Calculated properties

Crystal, Symmetry, Theory, Result
tetragonal TiCaO3 perovskite, -, PBEsol, cell volume (Z = 4) 221.8 Å³
A15 V3Ge, Pm-3n, LDA, cell volume (8 atoms) 101.1 Å³
ZnFe2, P-3m1, r2SCAN, cell volume 37.56 Å³; number of formula units Z 1; volume per atom 12.52 Å³
AuAgPt8, P2/m, BEEF-vdW, cell volume (Z = 1) 163.5 Å³
InB2N2P, P3m1, SCAN, cell volume (Z = 1) 66.29 Å³
Cs2AuTl2In3Ga, Imm2, r2SCAN+rVV10, cell volume 572.6 Å³; number of atoms in the cell 18
Cd2BeTe3, Imm2, r2SCAN, cell volume (12 atoms) 366.2 Å³
Pd3PtNb2, Pmm2, r2SCAN, cell volume 93.96 Å³; number of formula units Z 1
CrCa2P3, P-1, PBEsol, cell volume 229.9 Å³; number of atoms in the cell 12; volume per atom 19.16 Å³
TiS3, Cmcm, rVV10, cell volume 309.2 Å³; number of atoms in the cell 16
MgCa2Cl6, C2/m, r2SCAN+rVV10, cell volume 465.7 Å³; number of formula units Z 2
alpha-NiS, P63/mmc, CHGNet 0.3.0 (machine-learned potential), cell volume (Z = 2) 53.18 Å³
AlZnEuO4, R3m, r2SCAN, "cell volume (hexagonal axes, Z = 3) 257.5 Å³; volume per atom 12.26 Å³"
Zr3GeO8, Cmmm, PBE, cell volume (24 atoms) 293.9 Å³
cubic pyrochlore Ti2Bi2O7, -, MACE-MPA-0 (machine-learned potential), cell volume 1122 Å³; number of formula units Z 8
Fe4Mo, P-1, EAM (force field), cell volume 62.06 Å³; number of atoms in the cell 5